Computed values

Cd4HgS3Te2 [R3m] (+4.5% shear strain between [11-20] and [1-100]) was studied in PBEsol, where its minimum optical phonon frequency ω_min at the Γ point (imaginary modes negative) equals 19.87 cm-1.
CdInGaSe2Te2 [C2] (at 2 GPa) was studied in r2SCAN, where its minimum optical phonon frequency ω_min at the Γ point (imaginary modes negative) equals 49.00 cm-1, its average high-frequency dielectric constant equals 7.636 and its direction-averaged n(0) equals 2.763.
KLiAgVTe4 [I-4, #82] (keeping the KNaLiVTe4 lattice) was studied in PBEsol, where its minimum optical phonon frequency ω_min at the Γ point (imaginary modes negative) equals 30.75 cm-1.
B2 NiAl [Pm-3m, #221] (ε_[110] = +1%, uniaxial) was studied in LDA, where its minimum optical phonon frequency ω_min at the Γ point (imaginary modes negative) equals 298.7 cm-1.
Within WC, Ta3Au2 [I4/mmm] is found to have a minimum optical phonon frequency ω_min at the Γ point (imaginary modes negative) of 94.48 cm-1.
B2Al5As4Sb3 [R3m, #160] was studied in MACE-MPA-0 (machine-learned potential), where its minimum optical phonon frequency ω_min at the Γ point (imaginary modes negative) equals 30.45 cm-1.
Ge2Mg2STe3 [P4/mmm, #123] was studied in SevenNet-0 (machine-learned potential), where its minimum optical phonon frequency ω_min at the Γ point (imaginary modes negative) equals -155.2 cm-1.
W3Cu2Al3 [P3m1, #156] was studied in PBEsol, where its minimum optical phonon frequency ω_min at the Γ point (imaginary modes negative) equals 91.90 cm-1, its phonon-limited in-plane resistivity ρab at room temperature equals 69.45 micro-ohm cm, its phonon-limited resistivity along the c axis at room temperature equals 175.3 micro-ohm cm, its electron-phonon coupling strength λ equals 0.749 and its mean free path of electrons at room temperature equals 2.352 nm.
Within PBEsol, Mo6RuAg [Pm-3, #200] is found to have a minimum optical phonon frequency ω_min at the Γ point (imaginary modes negative) of 92.50 cm-1.
Within HSE06, η-AuSn4 [Ccce] (+1.6% uniaxial strain along [001]) is found to have a minimum optical phonon frequency ω_min at the Γ point (imaginary modes negative) of 31.60 cm-1.
Li3IrO4 [Cmmm] was studied in SevenNet-l3i5 (machine-learned potential) (remark: not the ground state), where its minimum optical phonon frequency ω_min at the Γ point (imaginary modes negative) equals 98.07 cm-1.
ScTe [P63/mmc, #194] (under 1.5 GPa pressure) was studied in HSE06, where its minimum optical phonon frequency ω_min at the Γ point (imaginary modes negative) equals 78.66 cm-1.
Cu2AlGaS4 [I-4] was studied in LDA, where its minimum optical phonon frequency ω_min at the Γ point (imaginary modes negative) equals 87.41 cm-1.
CaMoN2 [P63/mmc, #194] was studied in SOGGA11, where its minimum optical phonon frequency ω_min at the Γ point (imaginary modes negative) equals 114.7 cm-1.
Ag2NiAl3 [P4/mmm, #123] was studied in optB88-vdW, where its minimum optical phonon frequency ω_min at the Γ point (imaginary modes negative) equals 51.45 cm-1.
Within r2SCAN, Ag2TlBSe4 [I-4] is found to have a minimum optical phonon frequency ω_min at the Γ point (imaginary modes negative) of 15.92 cm-1.
PbLa2SnO6 [R3] was studied in PBEsol, where its minimum optical phonon frequency ω_min at the Γ point (imaginary modes negative) equals 84.15 cm-1, its average high-frequency dielectric constant equals 5.229, its direction-averaged n(0) equals 2.287 and its optical anisotropy Δn (ne − no) equals -0.054.
Within PBEsol, Zr4PtAg [P4/mmm, #123] is found to have a minimum optical phonon frequency ω_min at the Γ point (imaginary modes negative) of 73.61 cm-1.
L12 Pt3Sn was studied in HSE06, where its minimum optical phonon frequency ω_min at the Γ point (imaginary modes negative) equals 94.71 cm-1.
Within PBEsol, vacancy-ordered double perovskite Cs2HfBr6 [Fm-3m] (started as Fm-3m) is found to have a minimum optical phonon frequency ω_min at the Γ point (imaginary modes negative) of 29.18 cm-1, an average high-frequency dielectric constant of 3.526, a direction-averaged n(0) of 1.878 and an optical anisotropy Δn (ne − no) of 0.000.
Within PBEsol, GaAlB2N4 [Amm2, #38] (under biaxial strain of -1.6% in the (001) plane) is found to have a minimum optical phonon frequency ω_min at the Γ point (imaginary modes negative) of 193.1 cm-1, an average κL at room temperature of 99.87 W/(m·K) and an orientation-averaged phonon thermal conductivity at room temperature for isotopically pure material of 107.8 W/(m·K).
TaNb3PN3 [Cm, #8] was studied in PET-OMAD-S (machine-learned potential), where its minimum optical phonon frequency ω_min at the Γ point (imaginary modes negative) equals 147.9 cm-1.
Within HSE06, W3V2C5 [P-6m2] is found to have a minimum optical phonon frequency ω_min at the Γ point (imaginary modes negative) of 76.84 cm-1.
Within MACE-MPA-0 (machine-learned potential), InGaB2P3Sb [Cm, #8] (keeping the InGaB2As3Sb lattice) is found to have a minimum optical phonon frequency ω_min at the Γ point (imaginary modes negative) of 56.36 cm-1.